First-principles data

trigonal Mg₄NiS₅ (P3̄m1)
functional: DFT-r2SCAN
density: 3.10 g/cm³
cohesive energy: 4.03 eV/atom

hexagonal KYPd₂As₂ (P6₃/mmc)
functional: DFT-r2SCAN
density: 5.86 g/cm³
cohesive energy: 4.06 eV/atom
states at Fermi level: 0.619 per eV per atom

trigonal KNb₆S₈ (P3̄)
functional: r2SCAN+rVV10
density: 5.18 g/cm³
energy above competing phases: -72 meV/atom
cohesive energy: 5.79 eV/atom
states at Fermi level: 0.14 per eV per atom

LuInN2 (R-3m)
functional: DFT-r2SCAN
density: 10.16 g/cm³
energy above competing phases: 93 meV/atom
cohesive energy: 5.07 eV/atom

NaAl(CO3)2 (R3)
functional: DFT-r2SCAN
density: 2.74 g/cm³
energy above competing phases: 30 meV/atom
cohesive energy: 5.75 eV/atom

rhombohedral Li₅BC₂ (R3̄m)
functional: DFT-r2SCAN
density: 1.61 g/cm³
energy above competing phases: 135 meV/atom
cohesive energy: 3.73 eV/atom

trigonal KAlMo₂O₈ (P3̄m1)
functional: DFT-r2SCAN
density: 3.42 g/cm³
energy above competing phases: -15 meV/atom
cohesive energy: 5.64 eV/atom
experimental value: density 3.42 g/cm³ (directly measured density)

BaGaSnH (P3m1)
functional: DFT-r2SCAN
density: 5.59 g/cm³
energy above competing phases: -16 meV/atom
cohesive energy: 3.24 eV/atom